Calculated properties

formula; symmetry; theory; result
monoclinic Pd2Pt2W; C2/m, no. 12; r²SCAN; unit cell volume (10 atoms) 150.6 Å³
hexagonal Ti4SiAs3; P-6m2, no. 187; r²SCAN; unit cell volume (8 atoms) 137.7 Å³
Sc2GeS; I-42d; HSE06; "unit cell volume 426.3 Å³; number of atoms in the cell 16"
orthorhombic SnCdCu2S2Se2; Fmm2, no. 42; r²SCAN; "unit cell volume (32 atoms) 729.9 Å³; volume per atom 22.81 Å³"
RhSn2; I4/mcm; r²SCAN+D3(BJ); "unit cell volume 232.4 Å³; number of atoms in the cell 12"
tetragonal neodymium ditelluride; P4/nmm, no. 129; BLYP; unit cell volume (6 atoms) 200.6 Å³
tetragonal RhTiMg; P4/nmm, no. 129; r²SCAN; "unit cell volume 97.44 Å³; number of formula units Z 2; volume per atom 16.24 Å³"
Sc2V3Sb4; Cm; r²SCAN+rVV10; "unit cell volume 6310 Å³; number of formula units Z 32"
cubic Rh3IrHf4As4; P-43m, no. 215; PBEsol; unit cell volume (12 atoms) 218.2 Å³
monoclinic C4H10Cl4O2W; Cc, no. 9; r²SCAN+rVV10; "unit cell volume 1037 Å³; number of formula units Z 4; volume per atom 12.34 Å³"
monoclinic Zr3Ca5Ge6SiTeO28; Pm, no. 6; r²SCAN; "unit cell volume 474.8 Å³; number of atoms in the cell 44"
tetragonal CrTi4C4; I4/m, no. 87; HSE06; unit cell volume (Z = 2) 197.1 Å³